DFT results

Crystal; Symmetry; Theory; Remark; Result
ErHf2Ga4; I4/mmm; MACE-MPA-0 (machine-learned potential); -; "unit cell volume (14 atoms) 270.7 Å³; volume per atom 19.34 Å³"
CsCl-type LaCd; Pm-3m, #221; optB88-vdW; -; unit cell volume (2 atoms) 60.09 Å³
CuCrF6; P2/c, #13; r2SCAN+U; -; "unit cell volume 178.2 Å³; number of formula units Z 2"
LiCdH2; P4/mmm, #123; vdW-DF; -; "unit cell volume 51.38 Å³; number of atoms in the cell 4"
ThAlGe; I41md, #109; r2SCAN; -; "unit cell volume 270.0 Å³; number of formula units Z 4"
TaWMo6; Pm, #6; PBEsol; -; unit cell volume (8 atoms) 125.2 Å³
In; Fm-3m, #225; r2SCAN+D3(BJ); -; "unit cell volume 102.4 Å³; number of atoms in the cell 4"
half-Heusler HfIrBi; F-43m; r2SCAN; -; "unit cell volume 264.4 Å³; number of atoms in the cell 12"
Mg2Pt9Ir; P4/mmm, #123; HISS; doubtful; unit cell volume (Z = 1) 180.0 Å³
SrZrO3; Imma; PBEsol; -; "unit cell volume 273.6 Å³; number of formula units Z 4"
RbSiF5; P-3m1, #164; r2SCAN+rVV10; -; "unit cell volume 443.0 Å³; number of atoms in the cell 28"
Li2MgSnS4; I-4, #82; HSE06; -; "unit cell volume (16 atoms) 357.1 Å³; volume per atom 22.32 Å³"
CeOTe; F-43m; SevenNet-0 (machine-learned potential); -; unit cell volume (Z = 4) 301.6 Å³
Sn5Ge3; P1, #1; r2SCAN; -; "unit cell volume 221.7 Å³; number of formula units Z 1; volume per atom 27.71 Å³"
Cs5AgAs2; R-3m, #166; HSE06; -; "unit cell volume (hexagonal axes, 24 atoms) 995.5 Å³; volume per atom 41.48 Å³"
Ni6FeIr; P-3m1, #164; PBEsol; -; "unit cell volume 176.7 Å³; number of atoms in the cell 16"
Li4RhIn; P21/m, #11; r2SCAN; -; "unit cell volume 185.3 Å³; number of formula units Z 2"
Y10ZnIn; I4/mmm, #139; LDA; -; "unit cell volume 660.5 Å³; number of atoms in the cell 24; volume per atom 27.52 Å³"
RbNaLiAs; R3m, #160; r2SCAN+rVV10; -; unit cell volume (hexagonal axes, Z = 3) 359.0 Å³
Sr2MgCu2; Immm; r2SCAN+rVV10; -; "unit cell volume (Z = 2) 261.0 Å³; volume per atom 26.10 Å³"
YAl3Se6; P2; r2SCAN+rVV10; -; "unit cell volume 2034 Å³; number of formula units Z 8"
CuCo2Te4; Fd-3m, #227; PBE; -; "unit cell volume 1247 Å³; number of formula units Z 8"
UZrN2; R-3m; r2SCAN; -; "unit cell volume (hexagonal axes) 160.2 Å³; number of atoms in the cell 12"
Mg2YSc3Pd6; I4mm, #107; PBEsol; -; "unit cell volume 418.3 Å³; number of atoms in the cell 24"
Hf2W3Re; P63/mmc, #194; r2SCAN; -; "unit cell volume (12 atoms) 215.2 Å³; volume per atom 17.93 Å³"
CSi5; P-3m1, #164; PBEsol; -; "unit cell volume 197.5 Å³; number of atoms in the cell 12"
Ge3N4; P31c; PBE; -; unit cell volume (Z = 4) 357.7 Å³
Sr4As2HBr; R-3m, #166; PET-OMAD-S (machine-learned potential); -; "unit cell volume (hexagonal axes) 705.7 Å³; number of atoms in the cell 24; volume per atom 29.40 Å³"
BeZn3TeS3; Amm2, #38; PET-OMAD-S+D3(BJ) (machine-learned potential); -; "unit cell volume (Z = 2) 307.9 Å³; volume per atom 19.24 Å³"
W3Ta2; R-3m, #166; r2SCAN; -; "unit cell volume (hexagonal axes) 249.3 Å³; number of formula units Z 3; volume per atom 16.62 Å³"
Cs2PdI2Br2; Cmmm, #65; r2SCAN+rVV10; -; unit cell volume (Z = 2) 610.1 Å³
LaMn2Co3; P6/mmm, #191; MACE-MPA-0 (machine-learned potential); -; unit cell volume (Z = 1) 91.47 Å³